Calculated properties

| crystal | symmetry | case | theory | result |
|---|---|---|---|---|
| tetragonal Mn4RhZr5 | #123 | - | DFT (r2SCAN) | distance to the convex hull 106 meV/atom; atomization energy per atom 4.85 eV/atom; density of states at the Fermi level 0.92 per eV per atom; Sommerfeld constant without mass enhancement 21.6 mJ/(mol K²); theoretical density 6.93 g/cm^3 |
| orthorhombic C4SiTi6 | #63 | - | DFT (r2SCAN) | distance to the convex hull 3 meV/atom; atomization energy per atom 6.70 eV/atom; density of states at the Fermi level 0.30 per eV per atom; Sommerfeld constant without mass enhancement 7.9 mJ/(mol K²); theoretical density 4.66 g/cm^3 |
| rhombohedral Mn3Pd5Sn2 | #166 | - | DFT (r2SCAN) | distance to the convex hull 17 meV/atom; atomization energy per atom 4.19 eV/atom; density of states at the Fermi level 0.41 per eV per atom; Sommerfeld constant without mass enhancement 9.6 mJ/(mol K²); theoretical density 9.66 g/cm^3; ΔH_f (incl. SOC) -0.510 eV/atom |
| tetragonal AlFePtTi | #119 | - | PBEsol+DMFT | Sommerfeld parameter γ 31.356 mJ/(mol K²) |
| K2TlAgCl5 | P4/mmm | - | r2SCAN+rVV10 | distance to the convex hull 70 meV/atom; atomization energy per atom 3.02 eV/atom; density of states at the Fermi level 0.22 per eV per atom; Sommerfeld constant without mass enhancement 4.77 mJ/(mol K²); theoretical density 3.59 g/cm^3; ΔH_f (incl. SOC) -1.454 eV/atom |
| AgGaSn | Cm | - | DFT (r2SCAN) | distance to the convex hull 112 meV/atom; atomization energy per atom 2.88 eV/atom; density of states at the Fermi level 0.33 per eV per atom; Sommerfeld constant without mass enhancement 2.34 mJ/(mol K²); theoretical density 7.99 g/cm^3; ΔH_f (incl. SOC) 0.108 eV/atom |
| tetragonal FeGa5Os4 | #123 | (110) plane strained biaxially by +1.6% | PBEsol+DMFT | Sommerfeld parameter γ 31.55 mJ/(mol K²) |
| SrPt2ZnSi2 | P-3m1 | - | DFT (r2SCAN) | distance to the convex hull 74 meV/atom; atomization energy per atom 4.77 eV/atom; density of states at the Fermi level 0.28 per eV per atom; Sommerfeld constant without mass enhancement 3.90 mJ/(mol K²); theoretical density 8.90 g/cm^3; ΔH_f (incl. SOC) -0.758 eV/atom |
| monoclinic LaLiMg11 | #12 | - | DFT (r2SCAN) | distance to the convex hull 9 meV/atom; atomization energy per atom 1.94 eV/atom; density of states at the Fermi level 0.38 per eV per atom; Sommerfeld constant without mass enhancement 11.7 mJ/(mol K²); theoretical density 2.22 g/cm^3 |
| monoclinic Ca5Ga2Mn4O16Sr | #6 | - | r2SCAN+U | distance to the convex hull 2 meV/atom; density of states at the Fermi level 0.10 per eV per atom; Sommerfeld constant without mass enhancement 6.4 mJ/(mol K²); theoretical density 4.58 g/cm^3 |
| Ag2SnSe2 | C2/c | - | r2SCAN+rVV10 | distance to the convex hull 164 meV/atom; atomization energy per atom 3.16 eV/atom; density of states at the Fermi level 0.02 per eV per atom; Sommerfeld constant without mass enhancement 0.25 mJ/(mol K²); theoretical density 6.68 g/cm^3; ΔH_f (incl. SOC) -0.116 eV/atom |
| SmMoO4Cl | C2/m | - | DFT (r2SCAN) | vibrational contribution to the entropy at 50 K 18.9 J/(mol K); vibrational contribution to the entropy at 100 K 57.4 J/(mol K); vibrational contribution to the entropy at 200 K 126.7 J/(mol K); vibrational contribution to the entropy at 298 K 178.5 J/(mol K); vibrational contribution to the entropy at 600 K 283.5 J/(mol K); vibrational contribution to the entropy at 1000 K 368.2 J/(mol K) |
| cubic AlCo2Cr | #225 | - | r2SCAN+DMFT at 600 K with a fixed double counting | DMFT magnetic-ion character of the band-edge states (lesser of the two edge values, 0 if there is no gap or a broad band defines it) 0.00 %; electronic heat capacity coefficient by DMFT 87.6 mJ/(mol K²) |
| hexagonal AsCr3Hf3P2 | #189 | - | PBEsol+DMFT | Sommerfeld parameter γ 20.790 mJ/(mol K²) |
| Mg14NbZn | Amm2 | - | DFT (r2SCAN) | distance to the convex hull 88 meV/atom; atomization energy per atom 1.93 eV/atom; density of states at the Fermi level 0.39 per eV per atom; Sommerfeld constant without mass enhancement 14.6 mJ/(mol K²); theoretical density 2.43 g/cm^3 |
| tetragonal MgP3Rh4Y2 | #115 | - | DFT (r2SCAN) | distance to the convex hull 56 meV/atom; atomization energy per atom 5.31 eV/atom; density of states at the Fermi level 0.36 per eV per atom; Sommerfeld constant without mass enhancement 8.5 mJ/(mol K²); theoretical density 7.17 g/cm^3 |